Calculated properties

When Br8CsH2Pu [No. 2] is calculated with r2SCAN+rVV10, the calculated minimum vertical gap between the valence and conduction bands is 0.85 eV and the calculated band gap including spin-orbit coupling is 0.91 eV.